{"formula": "Fr2KGa3F12", "sg": "R-3m", "xc": "r²SCAN", "formation energy [eV per atom]": -3.02}
{"formula": "tetragonal tantalum iron phosphide Ta₅Fe₄P₄", "sg": "I4/m, no. 87", "xc": "r²SCAN", "states at the Fermi level per eV per atom of its element (Ta 5d)": 0.40, "states at the Fermi level per eV per atom of its element (Fe 3d)": 0.90, "states at the Fermi level per eV per atom of its element (P 3p)": 0.066}
{"formula": "monoclinic titanium vanadium carbide TiV₂C₂", "sg": "C2/m, no. 12", "xc": "vdW-DF-cx", "calculated band gap [eV]": 0.00}
{"formula": "orthorhombic intermetallic ScPtGa", "sg": "Pnma, no. 62", "xc": "r²SCAN", "nearest neighbours (Pt–Ga) [Å]": 2.53, "nearest neighbours (Sc–Pt) [Å]": 2.79}
{"formula": "monoclinic LuSbO₄", "sg": "P2₁/c, no. 14", "xc": "GGA-PBEsol", "static dielectric constant": 16.7}
{"formula": "orthorhombic intermetallic BaIrIn₄", "sg": "Pmma, no. 51", "xc": "HSE06+SOC", "undoped carriers of each sign (300 K) [per cm³]": 3e+21, "undoped carriers of each sign (600 K) [per cm³]": 3e+21, "undoped carriers of each sign (900 K) [per cm³]": 3.1e+21}
{"formula": "Y2SiO5", "sg": "P21/c", "case": "electrons", "xc": "HSE06+SOC", "Seebeck coefficient at 900 K (doping 1e+18 per cm³) [μV/K]": -696, "Seebeck coefficient at 900 K (doping 1e+19 per cm³) [μV/K]": -498, "Seebeck coefficient at 900 K (doping 1e+20 per cm³) [μV/K]": -306, "Seebeck coefficient at 900 K (doping 1e+21 per cm³) [μV/K]": -147}
{"formula": "monoclinic IGZO", "sg": "P2/m, no. 10", "case": "N–F defect pair (N(O)–F(O)), ordered alloy", "xc": "PBE0", "remark": "F_O–N_O(+4) may not be converged", "transition level above valence band (+4/+3) [eV]": 0.58}
{"formula": "K3Cd2PdF9", "sg": "P-3m1", "xc": "r²SCAN", "electrons per atom (filled shells, F 2p)": 5.8, "band centre from the valence band top (filled shells, F 2p) [eV]": -3.61}
{"formula": "tetragonal intermetallic Hf₂Pt₉Bi", "sg": "P4/mmm, no. 123", "xc": "r²SCAN", "unscreened plasma energy of free electrons [eV]": 2.28, "least unscreened plasma energy over polarisations [eV]": 1.62, "lowest plasmon [eV]": 12.97, "sunlight absorbed by an opaque piece [%]": 43, "daylight through a 10 nm film [%]": 13, "width of hyperbolic range [eV]": 0.00}
{"formula": "orthorhombic intermetallic ZnInGa₆", "sg": "Pmm2, no. 25", "xc": "r²SCAN", "interband ε2 (3 eV)": 24, "interband ε2 (5 eV)": 3.4}
{"formula": "Mg2VF6", "sg": "P42/mnm", "xc": "r²SCAN+U", "Curie Weiss temperature [K]": 0.46}
{"formula": "SiO2", "sg": "P3121", "xc": "derived from diffusion Monte Carlo on cohesion (with LDA's fixed nodes) and from the RPA on formation and cohesion (on r²SCAN's orbitals)", "shortfall of the RPA's cohesive energy [eV per atom]": 0.31}
{"formula": "orthorhombic niobium aluminum boride NbAlB₄", "sg": "Immm, no. 71", "xc": "r²SCAN", "interband ε2 (0.5 eV)": 32, "interband ε2 (0.75 eV)": 30, "interband ε2 (1 eV)": 28, "interband ε2 (1.25 eV)": 25, "interband ε2 (1.5 eV)": 22, "interband ε2 (2 eV)": 15}
{"formula": "cubic Laves phase GdNi₂", "xc": "r²SCAN", "calculated band gap [eV]": 0.00}
{"formula": "triclinic C₁₀H₁₃Cl₂N₃O₄", "sg": "P-1, no. 2", "xc": "r²SCAN+rVV10", "distance to the next valence band [eV]": 0.00}